DFT results

Q: What does SCAN+rVV10 give for a (101̄0) slab of ScS (P6₃/mmc, No. 194) (12.3 Å thick film)?
A: The density of states within about 0.2 eV of the Fermi level is 0.595 states/eV per atom.

Q: What does r2SCAN+rVV10 give for PbSn₅Cl₁₂ (C2/m, No. 12)?
A: The mean Bader basin volume (Pb) is 24.1 Å³, the mean Bader basin volume (Sn) is 22.9 Å³ and the mean Bader basin volume (Cl) is 32.1 Å³.

Q: What does r2SCAN+rVV10 give for CrSnS₃ (R3̄, No. 148)?
A: The net magnetic moment is 0.0 μB per atom.

Q: What does r2SCAN+rVV10 give for TiSnS₂ (P3m1, No. 156)?
A: The formation energy is -1.1 eV per atom.

Q: What does r2SCAN with spin–orbit coupling give for Ag₂MgSnS₄ (I4̄, No. 82) (remark: The undoped crystal's own electrons and holes change the coefficient by 10 μV/K or more up to 10¹⁸ per cm³ at 900 K, and the second set's often at heavier doping and lower temperature too. Those values hang on the gap, and on giving electrons and holes the same relaxation time. r2SCAN usually makes a gap too narrow. HSE06 gives these bands a gap of 1.94 eV)?
A: The undoped carriers of each sign (900 K) is 2.9e+16 per cm³.

Task: estimate the RS-DDH result for K₂Na₂SeTe (P4mm, No. 99).
Answer: computed band gap 3.5 eV

Task: estimate the r²SCAN result for Rb2InBiI6 (R3) (at 1 GPa).
Answer: lowest optical phonon at the zone centre (negative if imaginary) 17.63 cm⁻¹

Task: estimate the r2SCAN+rVV10 result for Nb₂B₃ (010) (Cmcm)/HfO₂ (111̄) (P2₁/c).
Answer: shortest distance across 2.18 Å and interface dipole 0.235 eV

Q: What does r2SCAN with spin–orbit coupling give for n-type carriers in SrBi₆V₄O₂₀ (P1̄, No. 2) (remark: The electrons are so heavy that they may hop rather than move in bands, which the calculation assumes)?
A: The Seebeck coefficient at 600 K (doping 1e+18 per cm³) is -733 μV/K, the Seebeck coefficient at 600 K (doping 1e+19 per cm³) is -534 μV/K, the Seebeck coefficient at 600 K (doping 1e+20 per cm³) is -336 μV/K and the Seebeck coefficient at 600 K (doping 1e+21 per cm³) is -132 μV/K.

Q: What does r²SCAN give for Cm₃Si₂S₈Br (C2/c, No. 15)?
A: The energy above hull is 0.0 meV/atom, the cohesive energy is 4.89 eV/atom, the density is 5.85 g/cm³, the net moment is 7 μB per formula unit and the formation energy with spin-orbit coupling is -1.613 eV/atom.

Q: What does rVV10 give for C8H18N2O4 (C2/m)?
A: The mean electron effective mass is 2.52 electron masses.

Task: estimate the SevenNet-0 (machine-learned potential) result for Zr₃NbTi₂Ge₄ (Amm2, No. 38).
Answer: volume 18 Å³ per atom

Task: estimate the r2SCAN+rVV10 result for amorphous lanthanum zirconium magnesium hafnium oxide (La₀.₃₂Zr₀.₂₉Mg₀.₂₁Hf₀.₁₈O₁.₆₃) (remark: a learned potential made the glass).
Answer: Cahill-Pohl minimum thermal conductivity at 300 K 0.91 W/(m K), Cahill-Pohl minimum thermal conductivity at high temperature 1.0 W/(m K), longitudinal speed of sound 5.19 km/s and transverse speed of sound 2.66 km/s

Task: estimate the r²SCAN result for Mo₂Tc₂C₃ (P6₃/mmc, No. 194).
Answer: bulk modulus 359 GPa

Q: What does r2SCAN+rVV10 with HSE06 band edges give for the Mo₅Si₃ (110) (I4/mcm)/Bi₁₂GeO₂₀ (100) (I23) interface (remark: this method failed a lab check: a barrier's change between two metals on one substrate)?
A: The hole barrier is 2.46 eV.

Q: What does r2SCAN+U give for ZnNiScO₄ (C2/c, No. 15) (temp. 600 K)?
A: The lattice thermal conductivity is 7.2 W/(m K), the isotopically pure lattice thermal conductivity is 7.2 W/(m K), the lattice thermal conductivity in 100 nm grains is 4.6 W/(m K), the lattice thermal diffusivity is 2.0 mm²/s, the isochoric heat capacity is 3.55 MJ/(m³ K) and the heat capacity weighted anharmonic linewidth percent of frequency is 3.5.

Q: What does MACE-MPA-0 (machine-learned potential) give for Sc6Bi2SbS3 (C2/m) (+0.8% uniaxial strain along [010])?
A: The lowest optical phonon at the zone centre (negative if imaginary) is 66.77 cm⁻¹.

Task: estimate the r²SCAN result for PrRuGe (P4/nmm, No. 129).
Answer: volume 22 Å³ per atom

Q: What does HSE give for AgAlSnS₄ (I4̄, No. 82) (+1.6% (001) biaxial strain)?
A: The computed smallest direct gap is 2.912 eV.

Experimentally, CrSi2 (P6222) has a band gap of 0.35 eV (C40 hexagonal, indirect).
Q: What does HSE give for C40 CrSi2 (P6222)?
A: The computed band gap is 1.4 eV.

Q: What does HSE give for ScTi₂Co₃ (P4/mmm, No. 123)?
A: The volume is 14 Å³ per atom.

Q: What does r²SCAN give for Y4Pt2Ag (R-3m)?
A: The mean Bader basin volume (Y) is 17.0 Å³, the mean Bader basin volume (Pt) is 38.2 Å³ and the mean Bader basin volume (Ag) is 25.2 Å³.

Task: estimate the r²SCAN result for Sc5ZnIn3 (P63/mcm).
Answer: unscreened plasma energy of free electrons 1.76 eV, least unscreened plasma energy over polarisations 1.53 eV, lowest plasmon 13.15 eV, plasmonic quality −ε1/ε2 at 633 nm 0.40, sunlight absorbed by an opaque piece 43 % and daylight through a 10 nm film 41 %

Q: What does r²SCAN give for AgCdRhCl₆ (P3̄1c, No. 163)?
A: The field gradient Vzz (Ag) is -1.58 ×10²¹ V/m², the field gradient's asymmetry (Ag) is 0.00, the field gradient Vzz (Cd) is 3.18 ×10²¹ V/m², the field gradient's asymmetry (Cd) is 0.00, the field gradient Vzz (Rh) is -0.105 ×10²¹ V/m² and the field gradient's asymmetry (Rh) is 0.00.